Within r²SCAN+rVV10, GeSbTe3 (space group R3m, rhombohedral) (remark: without LO-TO splitting) is found to have an ω_max(Γ) of 193 1/cm.
Within PET-OMat-S (machine-learned potential), ScHf4Ti (space group Amm2, orthorhombic) (remark: without LO-TO splitting) is found to have an ω_max(Γ) of 212 1/cm.
Within r2SCAN meta-GGA, Mo3Al8 (space group C2/m, monoclinic) (remark: without LO-TO splitting) is found to have an ω_max(Γ) of 420 1/cm.
Ir5Ni (space group P4/mmm, tetragonal) ((110) plane strained biaxially by +2%, remaining dimensions unchanged) was studied in DFT (PBEsol) (remark: without LO-TO splitting), where its ω_max(Γ) equals 221 1/cm.
Within r2SCAN meta-GGA, Ca2InGaP2 (space group P4mm, tetragonal) (at 3 GPa) (remark: without LO-TO splitting) is found to have an ω_max(Γ) of 383 1/cm.
ordered Rb0.8K0.2F (space group I4/mmm, tetragonal) was studied in DFT (PBEsol) (remark: without LO-TO splitting), where its ω_max(Γ) equals 268 1/cm.
calcium orthostannate (Ca2SnO4) (space group Pbam, orthorhombic) was studied in AM05 (remark: without LO-TO splitting), where its ω_max(Γ) equals 590 1/cm.
Within HSEsol, TiNb2CN2 (space group P-3m1, trigonal) (remark: without LO-TO splitting) is found to have an ω_max(Γ) of 693 1/cm.